- Zn4InSe5 in R3m: r2SCAN+rVV10 selenium 4p band centre (filled states only, Fermi level at zero) -3.88 eV
- Ga4SnSb2Te in I-42m: r2SCAN+rVV10 shifted to the HSE06 gap theoretical optical absorption onset relative to Eg 0.09 eV, absorption threshold for vertical transitions at α = 10 μm⁻¹ 1.84 eV, coefficient of direct absorption for 589 nm light 41 per μm, ideal solar cell efficiency η (thickness L = 0.5 μm, direct absorption) 23.5 %
- monoclinic GaTe, S at an interstitial site (S_i): r2SCAN+rVV10, against HSE06's band edges acceptor level above the VBM 1.17 eV, deepest defect level measured from the nearest band edge 0.51 eV
- LaGaIrO6 in P-31c, trigonal: r2SCAN (remark: without LO-TO splitting) highest optical phonon frequency at Γ 737 1/cm
- AlCo3Pt2 in P2/m, monoclinic: PBEsol lowest optical phonon frequency at Γ (imaginary shown as negative) 70.59 1/cm
- Gd3Si5/InAs(110) Schottky junction: r2SCAN with HSE06 band edges (remark: this method failed a lab check: a barrier's change between two contacts on one III–V crystal; this method failed a lab check: a barrier's change between two nitrides or other such compounds on Si or Ge; 4f levels left out) Schottky barrier height for electrons -0.787 eV, Schottky barrier height for holes 1.04 eV
- LiGa3N3H in P3m1, (10-11) surface: r2SCAN E_surf 1.6 J m⁻²
- Gd2Ge2O7 in Fd-3m, cubic, 600 K: r2SCAN third- to second-order force ratio F3/F2 in percent at classical thermal displacements 17, Γ_4ph as a percentage of Γ_total for heat-carrying phonons 17, wave-like tunneling share of κL in percent 25
- NbCuZn2 in P4/mmm: r2SCAN density of states within about 0.2 eV of the Fermi energy 0.370 states/eV per atom, average band velocity magnitude at EF 6.666 10⁵ m/s, isotropically averaged Drude plasma energy 6.149 eV, in-plane Drude plasma frequency 6.735 eV, c-axis unscreened plasma energy 4.767 eV, ⟨ρλ⟩ (orientational average) 10.53 10⁻¹⁶ Ω m²
- ZnCu2Ag in P4/mmm: HSE12s incompressibility 100 GPa
- SrB2O2(OH)4 in C2/c: r2SCAN VB1–VB2 splitting 0.00 eV
- CuIn2Se3Cl (010) surface in Cm, monoclinic, 8.2 Å thick layer: SevenNet-l3i5 (machine-learned potential) E_surf 0.3 J m⁻²
- GdTeI in Pmmn, orthorhombic: r2SCAN+rVV10 shifted to the HSE06 gap theoretical optical absorption onset relative to Eg 0.34 eV, absorption threshold for vertical transitions at α = 10 μm⁻¹ 2.75 eV, coefficient of direct absorption for 589 nm light 0.00 per μm, ideal solar cell efficiency η (thickness L = 0.5 μm, direct absorption) 11.4 %
- Hf2ZrS3Se3 in R3, rhombohedral, substitutional Bi impurity at the Zr site (BiZr), on 1 of 4 sublattice sites: MACE-MPA-0 (machine-learned potential) (remark: doubtful: it includes the strain energy of another functional's geometry) substitution energy 4.2 eV
- Y6Mg2ON in Fm-3m, cubic: r2SCAN mean Y Bader volume 22.4 Å^3, mean Mg Bader volume 32.4 Å^3, mean O Bader volume 14.1 Å^3, mean N Bader volume 16.4 Å^3
- orthorhombic TaNi3(001)/rhombohedral RhF3(0001): r2SCAN+rVV10 shortest interfacial contact distance 1.96 angstrom, interface dipole -1.80 eV
- MnZrO3 in R3c, rhombohedral, neutral Zr antisite on the Mn site (ZrMn), calculated in a cell of 40 atoms: optB88-vdW M_tot per cell 3 μB, largest local magnetic moment (spin contribution) 4.402 μB
- Ti12TaSn3 in Pmmm, orthorhombic: r2SCAN site-projected magnetic moment of Ta 0.06 μB
- LaBiTe in Pnma, orthorhombic: r2SCAN+rVV10 electron effective mass along [100] 0.38 m0, effective electron mass in the b direction 0.48 m0, conduction-band effective mass along c 0.56 m0
- Ba2Nd2Cu2Ti2O11 in P4/mmm, tetragonal: r2SCAN effective mass of electrons 1.00 m0
- AuSbF6 in P-1: r2SCAN shear modulus 5.2 GPa, E-modulus 14.0 GPa, Poisson's ratio ν 0.35, crystallographic density Dx 5.48 g cm⁻³, bulk modulus 13.4 GPa, Ranganathan–Ostoja-Starzewski anisotropy index 6.9
- CuRuBr6 in C2/m, monoclinic: r2SCAN+rVV10 effective electron mass m*e (∥ [101]) 0.63 m0, electron effective mass at 5° from [10−1] 24 m0, effective electron mass in the b direction 26 m0
- Ge2As2Te5 in P-3m1, trigonal: r2SCAN+rVV10 germanium 4s occupation number per atom 1.8, occupied Ge 4s band center relative to the valence band maximum -7.49 eV, germanium 4p occupation number per atom 2.2, occupied Ge 4p band center relative to the valence band maximum -4.05 eV, arsenic 4s occupation number per atom 1.9, occupied As 4s band center relative to the valence band maximum -10.95 eV
- PaCu4Al2 in I4/mmm, tetragonal: r2SCAN average volume per atom 15 Å3/atom